Simulation summary

compound & symmetry & case & method & result \\
\hline
GaY$_{4}$Ge$_{3}$ & Pmm2 & - & isotropic Eliashberg theory in PBEsol & isotropic Migdal–Eliashberg critical temperature 0.0 K \\
TiTaW2 & P4mm & - & PET-OMat-S (machine-learned potential) & volume 16.7 Å^3/atom \\
NaRb$_{5}$Se$_{3}$ & Amm2 & - & r2SCAN+rVV10 & density ρ 3.66 g cm⁻³; energy above the lowest-energy combination of other phases 14 meV/atom; cohesive energy E$_{c}$ 2.75 eV per atom \\
Li$_{3}$KSe$_{2}$ & C2/m & - & DFT (PBEsol) & volume 21.8 Å^3/atom \\
sulvanite NbCu$_{3}$Se$_{4}$ & - & - & DFT (PBEsol) & lowest optical-branch frequency at the BZ center (negative for an imaginary mode) 73.01 cm^-1; average electronic part of the relative permittivity 7.827; mean phonon thermal conductivity κ$_{ph}$ at a temperature of 300 K 6.083 W/m-K; average κ$_{L}$ at 300 K (isotopically pure) 6.188 W/m-K; n$_{avg}$ (long-wavelength limit, mean over directions) 2.798; optical anisotropy Δn (n$_{e}$ − n$_{o}$) 0.000 \\
CuGaSe2, doped with 10^16.5 cm⁻³ Mg, grown at 350 °C with anion share 1 and copper share 1 & - & - & VASP (PBEsol) & log10 of the hole concentration in cm⁻³ 20.65; acceptor depth 0.0408 eV; log10(compensating charge concentration [cm^-3]) 16.83 \\
InPd$_{2}$Au & P-3m1 & - & DFT (PBEsol) & elastic stiffness constant C$_{33}$ 279.3 GPa; elastic stiffness constant C$_{44}$ 56.89 GPa; unscreened plasma energy averaged over polarisation directions 5.939 eV; ab-plane unscreened plasma frequency 6.002 eV; ħω_p,c 5.811 eV; directionally averaged resistivity–mean free path product 10.97 10⁻¹⁶ Ω m² \\
Li6HgBi & R-3m & - & r2SCAN+rVV10 & total solar absorptance of a smooth, flat surface 44 %; −ε′/ε″ (555 nm) 0.00; reflectance R at λ = 555 nm 23 %; visible light transmission (VLT) at 10 nm film thickness 59 %; polarization-dependent reflectance difference (555 nm) 9 points; ratio of the second-largest to the largest principal plasma energy 0.99 \\
SnNaP & P6$_{3}$mc & - & PET-OMAD-S (machine-learned potential) & G$_{Hill}$ 17.93 GPa; Hill-averaged Young's modulus 44.97 GPa; elastic stiffness constant C$_{11}$ 70.72 GPa; elastic stiffness constant C$_{12}$ 18.95 GPa; elastic stiffness constant C$_{13}$ 15.62 GPa; elastic stiffness constant C$_{33}$ 41.84 GPa \\
NiCaF$_{6}$ & Fm-3m & temperature: 300 & PET-OMat, anharmonic (SCPH), at 300 K (on a structure that the potential relaxed and DFT didn't) & volume at 300 K from SCPH with a machine-learned potential 16.53 Å^3/atom \\
GaInCu$_{2}$S$_{4}$ & I-4 & - & r2SCAN meta-GGA & density ρ 4.60 g cm⁻³; energy above the lowest-energy combination of other phases 4 meV/atom; cohesive energy E$_{c}$ 3.77 eV per atom \\
CrHSeS & I4$_{1}$md & - & DFT (PBE) & density ρ 3.82 g cm⁻³; energy above the lowest-energy combination of other phases 32 meV/atom; cohesive energy E$_{c}$ 3.42 eV per atom \\